Computed values

| crystal | space group | functional | result |
|---|---|---|---|
| MgY2S4 | #36 | DFT (r2SCAN) | powder d 4.14 pm/V; largest d with pump and harmonic polarised alike 7.32 pm/V; Miller ratio 0.034 pm/V |
| stannite InZn2CuS4 | - | DFT (r2SCAN) | powder d 4.32 pm/V; largest d with pump and harmonic polarised alike 5.90 pm/V; Miller ratio 0.025 pm/V |
| Ba3Ti2O7 | Fmm2 | DFT (r2SCAN) | powder d 6.70 pm/V; largest d with pump and harmonic polarised alike 10.9 pm/V; Miller ratio 0.115 pm/V |
| ZnAl2GeN4 | I-42m | DFT (r2SCAN) | powder d 1.95 pm/V; largest d with pump and harmonic polarised alike 2.66 pm/V; Miller ratio 0.034 pm/V |
| SnTiO4 | #109 | DFT (r2SCAN) | powder d 1.44 pm/V; largest d with pump and harmonic polarised alike 3.53 pm/V; Miller ratio 0.017 pm/V |
| YSrBaSbO6 | #216 | DFT (r2SCAN) | powder d 0.18 pm/V; largest d with pump and harmonic polarised alike 0.24 pm/V; refractive index 1.953; Miller ratio 0.008 pm/V |
| AsS2 | #5 | DFT (r2SCAN) | powder d 33.0 pm/V; largest d with pump and harmonic polarised alike 77.1 pm/V; Miller ratio 0.138 pm/V |
| Al2BaSi3O4N4 | #36 | DFT (r2SCAN) | powder d 0.74 pm/V; largest d with pump and harmonic polarised alike 1.15 pm/V; Miller ratio 0.068 pm/V |